Computed values

r²SCAN+rVV10 with HSE06 band edges predicts that the Co_{Al} defect in Al1 Se5 Sr2 Tb1 (Cmc21, no. 36) (remark: 4f levels left out) has a transition level ε(+/0) measured from the VBM of 0.15 eV, a transition level ε(+/0) measured down from the CBM of 2.31 eV, a transition level ε(0/-) measured from the VBM of 0.76 eV, a transition level ε(0/-) measured down from the CBM of 1.71 eV, a transition level ε(-/2-) measured from the VBM of 2.37 eV and a transition level ε(-/2-) measured down from the CBM of 0.09 eV. DFT-HSE06 gives the C_{O}–W_{Hf} pair in m-hafnia (remark: some electrons of C_O–W_Hf(-4) may be the host's own; C_O–W_Hf can rearrange into a lower defect) a transition level ε(3-/4-) measured from the VBM of 5.62 eV and a transition level ε(3-/4-) measured down from the CBM of 0.07 eV.